When cubic titanium nitride (100) on top of cubic gallium antimonide (100) is calculated with r2SCAN+rVV10, the closest atomic contact across the interface is 2.02 Å and the interface dipole is -1.52 eV.
When P-31m Ta2N(10-10) on Pbcn CaNb2O6(010) is calculated with r2SCAN+rVV10, the closest atomic contact across the interface is 2.05 Å and the interface dipole is -0.02 eV.
When cubic silver (111) on top of tetragonal zinc germanium phosphide (110) is calculated with r2SCAN+rVV10, the closest atomic contact across the interface is 2.45 Å and the interface dipole is -0.57 eV.
When cubic molybdenum (110) on top of tetragonal yttrium phosphate (100), lattice match 2 is calculated with r2SCAN+rVV10, the closest atomic contact across the interface is 2.18 Å and the interface dipole is 0.452 eV.
When orthorhombic trinickel boride (010) on top of rhombohedral copper aluminum oxide (011̄2) is calculated with r2SCAN+rVV10, the closest atomic contact across the interface is 1.90 Å and the interface dipole is 0.279 eV.
We ran r2SCAN+rVV10 on tetragonal NbGa₃ (101) on top of tetragonal cadmium tin arsenide (110) and found that its closest atomic contact across the interface is 2.39 Å and its interface dipole is 0.0924 eV.
We ran r2SCAN+rVV10 on hexagonal carbon (0001) on top of trigonal gallium phosphate (0001) and found that its closest atomic contact across the interface is 2.91 Å and its interface dipole is -1.40 eV.
When cubic potassium oxide (110) on top of cubic carbon (100), lattice match 4 is calculated with r2SCAN+rVV10, the closest atomic contact across the interface is 1.23 Å.
When I4/mmm In(001) on Fm-3m K2Se(111) is calculated with r2SCAN+rVV10, the closest atomic contact across the interface is 2.91 Å and the interface dipole is 2.59 eV.
When cubic gold (111) on top of rhombohedral yttrium oxyfluoride (0001) is calculated with r2SCAN+rVV10, the closest atomic contact across the interface is 2.79 Å and the interface dipole is 0.558 eV.
We ran r2SCAN+rVV10 on tetragonal molybdenum dioxide (100) on top of monoclinic Ni₃Sn₄ (100) and found that its closest atomic contact across the interface is 1.77 Å and its V_CPD is 2.00 eV.
We ran r2SCAN+rVV10 on P4/nmm HfSiS(001) on I4/mmm Rb2HgO2(001) and found that its closest atomic contact across the interface is 3.36 Å and its interface dipole is 1.95 eV.
We ran r2SCAN+rVV10 on P63/mcm Sc5Ge3(0001) on R-3m Ba2NF(0001) and found that its closest atomic contact across the interface is 2.03 Å and its interface dipole is 1.85 eV.
When monoclinic hafnium tritelluride (001) on top of orthorhombic calcium hydride (011) is calculated with r2SCAN+rVV10, the closest atomic contact across the interface is 2.98 Å and the interface dipole is -0.172 eV.
When cubic Co₂MnSi (110) on top of cubic potassium hydride (110), lattice match 4 is calculated with r2SCAN+rVV10, the closest atomic contact across the interface is 1.62 Å and the interface dipole is 3.53 eV.
When P63/mmc Ho(10-10) on P-4m2 AlInP2(100) [zincblende (110)] is calculated with r2SCAN+rVV10, the closest atomic contact across the interface is 2.60 Å and the interface dipole is -1.08 eV.
When Fm-3m TiN(100) on Fm-3m Cs2ZrCl6(100) is calculated with r2SCAN+rVV10, the closest atomic contact across the interface is 3.12 Å and the interface dipole is 0.473 eV.
When cubic strontium telluride (100) on top of cubic silicon (111) is calculated with r2SCAN+rVV10, the closest atomic contact across the interface is 2.73 Å.
We ran r2SCAN+rVV10 on P42/mnm CrO2(100) on I41md NbP(001) and found that its closest atomic contact across the interface is 1.94 Å.
When hexagonal nickel antimonide (0001) on top of cubic V₃Ge (111) is calculated with r2SCAN+rVV10, the closest atomic contact across the interface is 2.34 Å and the V_CPD is 0.583 eV.
When cubic lanthanum (100) on top of orthorhombic Bi₂MoO₆ (100) is calculated with r2SCAN+rVV10, the closest atomic contact across the interface is 2.22 Å and the interface dipole is -1.99 eV.
We ran r2SCAN+rVV10 on tetragonal tungsten disilicide (101) on top of tetragonal boron phosphate (100) and found that its closest atomic contact across the interface is 2.57 Å and its interface dipole is 0.550 eV.
When Pnma Ca2Ge(100) on Fd-3m Si(111) is calculated with r2SCAN+rVV10, the closest atomic contact across the interface is 2.57 Å.
We ran r2SCAN+rVV10 on cubic ThGe (100) on top of cubic silver oxide (100) and found that its closest atomic contact across the interface is 1.91 Å.
When R-3m LaSb5O12(10-14) on I-42d CuGaS2(110) is calculated with r2SCAN+rVV10, the closest atomic contact across the interface is 1.83 Å.
We ran r2SCAN+rVV10 on F-43m AlP(100) on I-42d ZnGeP2(100), fit 3 and found that its minimum atom–atom separation across the interface is 2.30 Å.
When cubic magnesium aluminate (100) on top of orthorhombic cesium lead bromide (010) is calculated with r2SCAN+rVV10, the closest atomic contact across the interface is 2.29 Å.
When rhombohedral PtCoO₂ (0001) on top of tetragonal tin(IV) fluoride (001) is calculated with r2SCAN+rVV10, the closest atomic contact across the interface is 2.02 Å and the interface dipole is -2.14 eV.
When Fddd TiGe2(001) on P21/c As2Se3(010) is calculated with r2SCAN+rVV10, the closest atomic contact across the interface is 2.37 Å and the interface dipole is -0.536 eV.
We ran r2SCAN+rVV10 on tetragonal Ba₂Nb₅O₉ (001) on top of tetragonal zinc gallium telluride (100) and found that its closest atomic contact across the interface is 3.19 Å and its interface dipole is -3.85 eV.
When cubic Cu₃VS₄ (110) on top of cubic lanthanum aluminate (110) is calculated with r2SCAN+rVV10, the closest atomic contact across the interface is 1.95 Å and the interface dipole is -0.37 eV.
When cubic chromium (111) on top of hexagonal cadmium sulfide (0001)A is calculated with r2SCAN+rVV10, the closest atomic contact across the interface is 2.25 Å and the interface dipole is -0.479 eV.